First-principles data

formula & method & remark & Cahill-Pohl lower limit to the thermal conductivity at 300 K [W/mK] & high-temperature limit of the Cahill-Pohl minimum thermal conductivity [W/mK] & longitudinal acoustic (LA) sound velocity v$_{LA}$ [km s⁻¹] & shear sound velocity [km s⁻¹] \\
\hline
non-crystalline Se-Ge-S (28 at.% Ge and 23 at.% S, balance Se) & r2SCAN+rVV10 & a learned potential made the glass; its conductivities tend to be high & 0.26 & 0.26 & 2.20 & 1.21 \\
amorphous Hf44Zr32Al16Ta8 oxide & r2SCAN+rVV10 & a learned potential made the glass & 1.0 & 1.1 & 5.33 & 2.79 \\
non-crystalline hafnium silicon lutetium aluminum oxide (Si/(Hf+Si+Lu+Al) = 0.23, Lu/(Hf+Si+Lu+Al) = 0.14, Al/(Hf+Si+Lu+Al) = 0.13) & r2SCAN+rVV10 & a learned potential made the glass & 0.92 & 1.0 & 4.73 & 2.58 \\
amorphous Hf51Y28Al21 oxynitride with 47% N & r2SCAN+rVV10 & a learned potential made the glass & 0.90 & 1.0 & 4.96 & 2.55 \\